First-principles data

Within r2SCAN, monoclinic MgCaSr3 (space group C2/m, No. 12) is found to have an energy above hull of 43 meV/atom, a cohesive energy of 1.84 eV/atom and a density of 2.36 g/cm³.
tetragonal AgBS2 (space group I-42d, No. 122) (T/K = 300) was studied in r2SCAN, where its frequency below which heat is carried (50%) equals 54 cm-1 and its frequency below which heat is carried (90%) equals 317 cm-1.
Within HSE06, Sb migration by the vacancy mechanism in Si (space group Fd-3m) (diamond-cubic, on Si's site, paired with a vacancy of Si, charge -1) is found to have a migration barrier (in all three dimensions) of 1.09 eV.
rhombohedral Ga6PtPdBa2 (space group R-3m, No. 166) was studied in r2SCAN, where its elastic constant (C11) equals 133 GPa, its elastic constant (C12) equals 48.9 GPa, its elastic constant (C13) equals 40.5 GPa, its elastic constant (C33) equals 139 GPa, its elastic constant (C44) equals 42.9 GPa and its elastic constant (C14) equals -20.2 GPa.
Within r2SCAN, Y2RuAg (space group Fm-3m) is found to have a colour CIELAB (L*) of 77, a colour CIELAB (a*) of 0.00, a colour CIELAB (b*) of 4 and a colour CIELAB (C*) of 4.
triclinic Li5Ge2BO8 (space group P1, No. 1) was studied in B3LYP, where its net magnetic moment equals 0.00 μB per atom.
Within r2SCAN+rVV10, AgCd2AlTe4 (space group I-42m) is found to have a vibrational free energy (50 K) of 21 meV/atom, a vibrational free energy (100 K) of 13 meV/atom, a vibrational free energy (200 K) of -17 meV/atom, a vibrational free energy (298 K) of -58 meV/atom, a vibrational free energy (600 K) of -227 meV/atom and a vibrational free energy (1000 K) of -511 meV/atom.
Within r2SCAN, Mn3Zr3S8 (space group R-3m) is found to have a shear modulus of 26.2 GPa, a Young's modulus of 70.7 GPa, a Poisson ratio of 0.35, a density of 3.92 g/cm³, a hydrostatic bulk modulus of 77.8 GPa and a universal anisotropy index of 0.39.
Within r2SCAN, orthorhombic V3ZrC (space group Pnma, No. 62) is found to have a unscreened plasma energy of free electrons of 3.01 eV, a least unscreened plasma energy over polarisations of 1.98 eV, a lowest plasmon of 20.11 eV, a sunlight absorbed by an opaque piece of 42 %, a daylight through a 10 nm film of 20 % and a width of hyperbolic range of 0.00 eV.
orthorhombic LuYO3 (space group Pnma, No. 62) was studied in r2SCAN, where its volume equals 13.5 Å³ per atom.
orthorhombic TaAg2CsS4 (space group Ama2, No. 40) was studied in HSE06, where its computed band gap equals 3.14 eV.
Nb3CuAu2Zn6 (space group Cmmm) (-1.2% uniaxial strain along [010]) was studied in CHGNet 0.3.0 (machine-learned potential), where its volume equals 15.7 Å³ per atom.